Calculated properties

Crystal	Space group	Functional	Unit cell volume (hexagonal axes) [Å³]	Number of atoms in the cell
CHfNNb	R3m	r2SCAN+D3(BJ)	136.8	12